Simulation summary

Q: What does r²SCAN give for NaPd6Zn2 (P42/mnm, tetragonal)?
A: The volume of the unit cell (18 atoms) is 267.7 Å³.

Q: What does r2SCAN+rVV10 give for LuHBr (R-3m, rhombohedral)?
A: The volume of the unit cell (hexagonal axes) is 333.9 Å³, the number of formula units Z is 6 and the volume per atom is 18.55 Å³.

Q: What does LDA give for CuAg4Zn4 (I4/mmm)?
A: The cell volume V (18 atoms) is 252.1 Å³.

Q: What does PET-OMAD-S (machine-learned potential) give for In2GaAlAs4 (Pm, monoclinic)?
A: The volume of the conventional unit cell is 203.1 Å³ and the number of formula units Z is 1.

Task: estimate the revPBE+D3 result for K2ZnSn2Se6 (P4/ncc, tetragonal).
Answer: conventional cell volume 1265 Å³ and number of atoms in the cell 44

Q: What does r2SCAN+rVV10 give for Co(OH)2 (cobalt hydroxide) (Cmc21, orthorhombic)?
A: The volume of the unit cell is 154.2 Å³ and the number of atoms in the cell is 20.

Q: What does vdW-DF-cx give for Ca2NH (P-3m1)?
A: The unit cell volume is 64.15 Å³, the number of atoms in the cell is 4 and the volume per atom is 16.04 Å³.

Task: estimate the vdW-DF-cx result for Rb2ZrF6 (rubidium hexafluorozirconate) (P-3m1, trigonal).
Answer: unit cell volume 158.8 Å³, number of atoms in the cell 9 and volume per atom 17.64 Å³